Ti13Co8Al9 [No. 160]
functional: DFT-r2SCAN
volume of the conventional unit cell (hexagonal axes, Z = 3): 1267 Å³

Li3TaO4 [Pnma]
functional: DFT-r2SCAN
volume of the conventional unit cell (32 atoms): 370.2 Å³

PbSnSSe [No. 160]
functional: DFT-PBEsol
volume of the conventional unit cell (hexagonal axes): 310.3 Å³
number of atoms in the cell: 12

Hf3NbO8 [No. 121]
functional: SevenNet-l3i5 (machine-learned potential)
volume of the conventional unit cell (Z = 2): 272.6 Å³